Simulation summary

Q: What does DFT-HSE06 give for C$_{14}$H$_{11}$NO$_4$S (space group P$\bar{1}$, No. 2)?
A: The computed electronic band gap is 3.3 eV.

Q: What does HSE06+SOC give for negative charge carriers (e⁻) in CaIn$_2$O$_4$ (space group Fd$\bar{3}$m, No. 227)?
A: The S at carrier concentration 1e+18 cm⁻³ and T = 300 K is -348 μV K⁻¹, the S at carrier concentration 1e+19 cm⁻³ and T = 300 K is -163 μV K⁻¹ and the S at carrier concentration 1e+20 cm⁻³ and T = 300 K is -46 μV K⁻¹.

Q: What does DFT-r2SCAN give for Hf2Al3Ge3 (space group P-4m2)?
A: The unscreened Drude ħω_p is 4.74 eV, the minimum unscreened plasma energy over polarizations is 4.57 eV, the lowest plasmon frequency is 17.82 eV, the α$_s$ (opaque sample) is 38 %, the fraction of daylight transmitted by a 10-nm-thick film is 15 % and the energy width ΔE of the hyperbolic window is 0.00 eV.

Task: estimate the r²SCAN with HSE06 band edges result for Cl on O's site in Lu6WO12 (space group R-3) (site 18f at 0.03 0.18 0.89) (remark: further charges may be stable).
Answer: zero-phonon line (ZPL) for hole capture at q = 0 3.51 eV, relaxation energy for hole capture in charge state 0 1.06 eV, avg. phonon energy (h⁺ capture at q = 0) 73 meV, S (Huang–Rhys, lower bound) for h⁺ capture at q = 0 14.5 and emission maximum assuming radiative hole capture by a center of charge 0 2.46 eV

Q: What does r²SCAN+SOC give for negative charge carriers (e⁻) in Y$_2$Ti$_2$O$_7$ (space group C2/m, No. 12) (remark: The electrons are so heavy that they may hop rather than move in bands, which the calculation assumes)?
A: The maximum PF/τ at room temperature is 13 ×10¹⁰ W/(m K² s), the maximum PF/τ at 600 K is 12 ×10¹⁰ W/(m K² s) and the maximum PF/τ at 900 K is 9.6 ×10¹⁰ W/(m K² s).

Task: estimate the DFT-r2SCAN result for the (11$\bar{2}$4) surface plane of NiAs-type MnSe (space group P6$_3$/mmc, No. 194).
Answer: surface ionisation energy 5.0 eV

Q: What does DFT-r2SCAN give for paired Cu-on-V and V-on-Cu antisites in BaCuV$_2$O$_7$ (space group Pnma, No. 62) (charge: 0)?
A: The swap energy ΔE$_{swap}$ for two nearby atoms is 2.71 eV.

Q: What does DFT-r2SCAN give for the (0001) surface plane of MoO$_3$ (space group P$\bar{6}$2m, No. 189)?
A: The surface formation energy is 0.4 J/m^2.

Q: What does PBEsol+SOC give for CoPd$_3$ (space group P4/mmm, No. 123) (+1% biaxial strain in the (001) plane)?
A: The DOS near E$_F$ (about ±0.2 eV) is 1.098 states/eV per atom, the maximum spin magnetic moment on a single atom is 2.028 Bohr magnetons and the maximum absolute site-resolved orbital moment m$_{orb}$ is 0.102 Bohr magnetons.
In experiments on unstrained CoPd3 (phase not stated), the ordered moment is 2 μB (for Co, neutron diffraction).

Q: What does r²SCAN+SOC give for negative charge carriers (e⁻) in KNaTe (space group Pnma, No. 62)?
A: The maximum PF/τ at room temperature is 2.0 ×10¹⁰ W/(m K² s), the maximum PF/τ at 600 K is 5.4 ×10¹⁰ W/(m K² s) and the maximum PF/τ at 900 K is 9.6 ×10¹⁰ W/(m K² s).

Q: What does DFT-r2SCAN give for the (110) surface plane of Remeika phase La$_3$Rh$_4$Sn$_{13}$ (top layer a half-occupied layer of Rh$_2$Sn, then 3 Sn)?
A: The surface formation energy is 0.8 J/m^2.

Q: What does r²SCAN+rVV10 with HSE06 band edges give for Li on Mg's site in Mg2BrCl3 (space group R-3m) (site 3a at 0 0 0) (remark: further charges may be stable)?
A: The PL FWHM (300 K, electron capture, initial charge 0) is 0.71 eV.